* Sc$_{2}$RuCo [Fm$\bar{3}$m]: r²SCAN unit-cell volume 251.2 Å³, number of atoms in the cell 16, volume per atom 15.70 Å³